Computed values

ScZrSnC (space group P63mc)
functional: r²SCAN
plasma frequency: 3.64 eV
rms Fermi velocity: 6.17 ×10⁵ m/s
resistivity times mean free path: 23.4 ×10⁻¹⁶ Ω m²
lowest plasma frequency: 0.99 eV
highest plasma frequency: 4.40 eV
resistivity times mean free path along best axis: 16.0 ×10⁻¹⁶ Ω m²

Sr3In2Al2 (space group C2/m)
functional: r²SCAN
plasma frequency: 2.77 eV
rms Fermi velocity: 4.85 ×10⁵ m/s
resistivity times mean free path: 32.9 ×10⁻¹⁶ Ω m²
lowest plasma frequency: 1.39 eV
highest plasma frequency: 4.15 eV
resistivity times mean free path along best axis: 15.6 ×10⁻¹⁶ Ω m²

La2AgZn4Ge3 (space group P-4m2)
functional: r²SCAN
plasma frequency: 2.89 eV
rms Fermi velocity: 5.77 ×10⁵ m/s
resistivity times mean free path: 37.4 ×10⁻¹⁶ Ω m²
lowest plasma frequency: 1.23 eV
highest plasma frequency: 3.43 eV
resistivity times mean free path along best axis: 27.4 ×10⁻¹⁶ Ω m²

Ba2SrPd9 (space group R-3m)
functional: r²SCAN
plasma frequency: 2.53 eV
rms Fermi velocity: 2.48 ×10⁵ m/s
resistivity times mean free path: 24.7 ×10⁻¹⁶ Ω m²
lowest plasma frequency: 1.97 eV
highest plasma frequency: 2.77 eV
resistivity times mean free path along best axis: 21.4 ×10⁻¹⁶ Ω m²

La3Y3MgS8 (space group R-3m)
functional: r²SCAN
plasma frequency: 3.97 eV
rms Fermi velocity: 7.38 ×10⁵ m/s
resistivity times mean free path: 23.9 ×10⁻¹⁶ Ω m²
lowest plasma frequency: 3.91 eV
highest plasma frequency: 4.00 eV
resistivity times mean free path along best axis: 23.7 ×10⁻¹⁶ Ω m²

MgCuAl (space group Cmcm)
functional: r²SCAN
plasma frequency: 6.27 eV
rms Fermi velocity: 9.62 ×10⁵ m/s
resistivity times mean free path: 12.7 ×10⁻¹⁶ Ω m²
lowest plasma frequency: 5.50 eV
highest plasma frequency: 6.82 eV
resistivity times mean free path along best axis: 11.0 ×10⁻¹⁶ Ω m²

ScNiSn2 (space group Cmcm)
functional: r²SCAN
plasma frequency: 3.81 eV
rms Fermi velocity: 4.98 ×10⁵ m/s
resistivity times mean free path: 17.6 ×10⁻¹⁶ Ω m²
lowest plasma frequency: 3.40 eV
highest plasma frequency: 4.01 eV
resistivity times mean free path along best axis: 15.4 ×10⁻¹⁶ Ω m²

Ca2Au4Al3Sn (space group P-4m2)
functional: r²SCAN
plasma frequency: 5.13 eV
rms Fermi velocity: 7.52 ×10⁵ m/s
resistivity times mean free path: 14.7 ×10⁻¹⁶ Ω m²
lowest plasma frequency: 3.48 eV
highest plasma frequency: 5.78 eV
resistivity times mean free path along best axis: 11.6 ×10⁻¹⁶ Ω m²

ScZr6In (space group P4/mmm)
functional: r²SCAN
plasma frequency: 2.67 eV
rms Fermi velocity: 2.45 ×10⁵ m/s
resistivity times mean free path: 18.5 ×10⁻¹⁶ Ω m²
lowest plasma frequency: 2.23 eV
highest plasma frequency: 2.87 eV
resistivity times mean free path along best axis: 15.7 ×10⁻¹⁶ Ω m²

ZrTiCu2Sn4 (space group P4mm)
functional: r²SCAN
plasma frequency: 3.85 eV
rms Fermi velocity: 4.36 ×10⁵ m/s
resistivity times mean free path: 15.5 ×10⁻¹⁶ Ω m²
lowest plasma frequency: 3.14 eV
highest plasma frequency: 4.16 eV
resistivity times mean free path along best axis: 13.8 ×10⁻¹⁶ Ω m²

Mn5Rh6Zn (space group Immm)
functional: r²SCAN
plasma frequency: 3.42 eV
rms Fermi velocity: 3.01 ×10⁵ m/s
resistivity times mean free path: 14.9 ×10⁻¹⁶ Ω m²
lowest plasma frequency: 2.12 eV
highest plasma frequency: 4.33 eV
resistivity times mean free path along best axis: 9.59 ×10⁻¹⁶ Ω m²

Ag6Sn5 (space group C2/c)
functional: r²SCAN
plasma frequency: 5.22 eV
rms Fermi velocity: 8.06 ×10⁵ m/s
resistivity times mean free path: 15.4 ×10⁻¹⁶ Ω m²
lowest plasma frequency: 4.98 eV
highest plasma frequency: 5.64 eV
resistivity times mean free path along best axis: 13.7 ×10⁻¹⁶ Ω m²